Calculated properties

formula  symmetry  case  theory  remark  result
2H-MoS$_2$  -  S monovacancy paired with a substitutional Ti impurity at the Mo site  hybrid DFT (HSE06)  shallow levels aren't counted  most positive stable charge state 0 e; lowest stable charge state -2 e
tetragonal SrTiO3  I4/mcm  Sr vacancy  hybrid DFT (HSE06)  sensitive to the host's soft mode; the perfect host can distort, which the reference lacks; the host may rearrange around v_Sr(0); shallow levels aren't counted  most positive stable charge state 0 e
4H-SiC  P6$_3$mc  substitutional S impurity at the C site paired with a substitutional B impurity at the Si site  hybrid DFT (HSE06)  shallow levels aren't counted  most positive stable charge state 1 e; lowest stable charge state 0 e
monoclinic Ga$_2$O$_3$  -  substitutional In impurity at the Ga site paired with a substitutional Fe impurity at the Ga site  hybrid DFT (HSE06)  shallow levels aren't counted  most positive stable charge state 1 e; lowest stable charge state -1 e
diamond cubic Si  Fd-3m  Ga on Si's site next to interstitial Ni  hybrid DFT (HSE06)  shallow levels aren't counted  most positive stable charge state 0 e; lowest stable charge state -1 e
quartz (SiO$_2$)  P3$_2$21  substitutional S impurity at the O site paired with a substitutional Mg impurity at the Si site  hybrid DFT (HSE06)  Mg_Si–S_O(+3) has rearranged away from the named sites; Mg_Si–S_O(+3) may not be converged; the host may rearrange around Mg_Si–S_O(+3); shallow levels aren't counted  most positive stable charge state 3 e
θ-Al2O3  C2/m  Ga on Al's site next to Si on Al's site  hybrid DFT (HSE06)  shallow levels aren't counted  most positive stable charge state 1 e; lowest stable charge state -1 e
InGaZnO4  P2/m  Li on Zn's site next to a vacancy of O, an ordered alloy  hybrid DFT (HSE06)  shallow levels aren't counted  most positive stable charge state 1 e; lowest stable charge state -1 e
A-La$_2$O$_3$  -  La monovacancy paired with a substitutional N impurity at the O site  hybrid DFT (HSE06)  N_O–v_La(+4) may not be converged; shallow levels aren't counted  most positive stable charge state 4 e
Ge-I  -  P substitutional paired with a C substitutional  hybrid DFT (HSE06)  shallow levels aren't counted  most positive stable charge state 1 e; lowest stable charge state -1 e
baddeleyite-type HfO$_2$  -  substitutional Ti impurity at the Hf site paired with a substitutional Lu impurity at the Hf site  hybrid DFT (HSE06)  shallow levels aren't counted  most positive stable charge state 2 e; lowest stable charge state -3 e
wurtzite GaN  P6$_3$mc  Ga monovacancy paired with a substitutional Sc impurity at the Ga site  hybrid DFT (HSE06)  Sc_Ga–v_Ga can rearrange into a lower defect; shallow levels aren't counted  most positive stable charge state 1 e; lowest stable charge state -3 e
diamond (C)  -  P–vacancy pair  hybrid DFT (HSE06)  shallow levels aren't counted  most positive stable charge state 1 e; lowest stable charge state -1 e
zinc blende GaP  F$\bar{4}$3m  H interstitial paired with a substitutional N impurity at the P site  hybrid DFT (HSE06)  shallow levels aren't counted  most positive stable charge state 1 e; lowest stable charge state -1 e